First-principles data

According to DFT-r2SCAN, K2NiF4-type Sr2FeO4 has a bulk elastic modulus of 125 GPa.

At the DFT-r2SCAN level, Hf4ZnPN2 (No. 187) shows a Vzz(Zn) of -11.2 ×10²¹ V/m², a quadrupole asymmetry parameter for zinc of 0.00, a Zn quadrupolar coupling constant CQ (absolute value) of 33.1 MHz, a Zn NQR frequency ν_NQR (highest line) of 9.92 MHz, a Vzz(P) of 0.87 ×10²¹ V/m² and a quadrupole asymmetry parameter for phosphorus of 0.00.